DFT results

## TlAgYCl5 in C2/c
r2SCAN+rVV10 results
volume of the conventional unit cell: 895.0 Å³
number of formula units Z: 4
volume per atom: 27.97 Å³

## Ti2N2O in Cc
DFT-r2SCAN results
conventional cell volume: 209.5 Å³
number of formula units Z: 4
volume per atom: 10.47 Å³

## β-NaFeO2-type LiInSe2
r2SCAN+rVV10 results
cell volume V: 415.7 Å³
number of atoms in the cell: 16
volume per atom: 25.98 Å³

## B2 CoFe in Pm-3m
PET-OMat-S (machine-learned potential) results
conventional cell volume (Z = 1): 22.96 Å³

## YbFe2O4 in R-3m
BLYP results
volume of the conventional unit cell (hexagonal axes, Z = 3): 270.3 Å³

## PdNi5 in C2/m
DFT-PBEsol results
volume of the unit cell: 134.1 Å³
number of atoms in the cell: 12
volume per atom: 11.18 Å³

## Sn3SiGe4 in P-43m
DFT-PBE results
cell volume: 222.1 Å³
number of formula units Z: 1

## Na3Cr3TiO8 in R-3m
r2SCAN+U results
volume of the conventional unit cell (hexagonal axes, 45 atoms): 492.3 Å³
volume per atom: 10.94 Å³

## TiN
DFT (LDA) results
unit cell volume (8 atoms): 72.85 Å³
volume per atom: 9.106 Å³

## SrCa2Bi2 in Pnma
r2SCANh results
conventional cell volume (20 atoms): 724.4 Å³

## LaRh2In in P63/mmc
DFT-r2SCAN results
cell volume: 166.3 Å³
number of atoms in the cell: 8

## Hf6SiGe5 in C2
DFT-r2SCAN results
remark: doubtful
volume of the conventional unit cell: 427.2 Å³
number of atoms in the cell: 24

## Mg3Cd2O5 in C2/m
DFT-PBEsol results
conventional cell volume (20 atoms): 217.5 Å³

## Al3P2As in P3m1
PET-OMat-S (machine-learned potential) results
conventional cell volume (6 atoms): 130.4 Å³
volume per atom: 21.73 Å³

## KNaMgTe2 in I-4m2
DFT-HSE06 results
unit cell volume: 342.2 Å³
number of atoms in the cell: 10

## Au4CoAgSn6 in P3m1
DFT-PBEsol results
conventional cell volume (12 atoms): 255.2 Å³

## SiSn in R-3m
DFT-PBEsol results
unit-cell volume (hexagonal axes): 320.2 Å³
number of formula units Z: 6

## Lu2Rh5B4 in Fmmm
r2SCAN+SOC results
unit cell volume: 579.5 Å³
number of atoms in the cell: 44

## AgCuF7 in Imma
DFT-PBE results
conventional cell volume: 569.5 Å³
number of atoms in the cell: 36

## CdInBiTe in R3m
DFT-PBEsol results
cell volume V (hexagonal axes, Z = 3): 434.0 Å³

## Fe5Si in P4/mmm
PET-OMat-S (machine-learned potential) results
unit cell volume (6 atoms): 67.01 Å³

## Li4CoFeS4 in P3m1
DFT-r2SCAN results
volume of the conventional unit cell (Z = 1): 160.8 Å³
volume per atom: 16.08 Å³

## Bi4S4I3Cl in Pm
r2SCAN+D3(BJ) results
conventional cell volume: 358.8 Å³
number of formula units Z: 1

## GeC2O6 in C222
SevenNet-0 (machine-learned potential) results
volume of the unit cell (Z = 2): 193.1 Å³